| crystal | space group | functional | orbital-resolved DOS at E_F for Sm 5d (eV⁻¹ per Sm atom) | orbital-resolved DOS at E_F for Rh 4d (eV⁻¹ per Rh atom) | orbital-resolved DOS at E_F for B 2p (eV⁻¹ per B atom) | orbital-resolved DOS at E_F for C 2p (eV⁻¹ per C atom) |
|---|---|---|---|---|---|---|
| SmRh₂B₂C | #139 | r2SCAN meta-GGA | 0.27 | 0.47 | 0.16 | 0.28 |